Calculated properties

Calculations on Na2Sc2NpSe6 (space group C2/m) with r2SCAN+rVV10 yield a largest spin magnetic moment in an atom-centered sphere of 3.04 μB.